Simulation summary

Task: estimate the r2SCAN result for BaSr5SSe3Te2 [Cm] (-1.6% uniaxial strain along [100]).
Answer: frequency of the lowest Γ-point optical mode (negative values denote imaginary frequencies) 50.57 cm-1

Task: estimate the r2SCAN result for AgSe3SrY [Cmcm].
Answer: frequency of the lowest Γ-point optical mode (negative values denote imaginary frequencies) 40.81 cm-1, mean electronic dielectric constant ε_∞ 6.541 and long-wavelength index of refraction (isotropic average) 2.558